First-principles data

FeSi-type RuSi
functional: GGA-PBEsol
cell volume (Z = 4): 103.1 Å³

CuSbSeTe in C2/m
functional: rev-vdW-DF2
cell volume: 414.4 Å³
number of atoms in the cell: 16
volume per atom: 25.90 Å³

intermetallic Cs11K3 in Immm
functional: r²SCAN
cell volume: 3186 Å³
number of formula units Z: 2

Y2GeC in R-3m
functional: DFT-LDA
cell volume (hexagonal axes, 12 atoms): 234.3 Å³

BaNiAs2 (barium nickel arsenide) in Pmma
functional: r²SCAN
cell volume: 209.6 Å³
number of formula units Z: 2
volume per atom: 26.20 Å³

TiIrGe in Ima2
functional: r²SCAN
cell volume: 543.6 Å³
number of atoms in the cell: 36

BeAu2SnS4 (beryllium gold tin sulfide) in I-4
functional: r²SCAN
cell volume: 333.3 Å³
number of atoms in the cell: 16
volume per atom: 20.83 Å³

Co4Al5Si (cobalt aluminum silicide) in C2/m
functional: r²SCAN
cell volume (20 atoms): 259.0 Å³

In2TeSe in R3m
functional: r2SCAN+rVV10
cell volume (hexagonal axes): 392.5 Å³
number of atoms in the cell: 12

SnIrS4 (tin iridium sulfide) in P21/m
functional: r2SCAN+rVV10
cell volume: 931.2 Å³
number of atoms in the cell: 48

Ga2TeSe in R3m
functional: optB88-vdW
cell volume (hexagonal axes): 344.1 Å³
number of atoms in the cell: 12

intermetallic Sr2PdZn in R3m
functional: r²SCAN
cell volume (hexagonal axes): 400.7 Å³
number of formula units Z: 3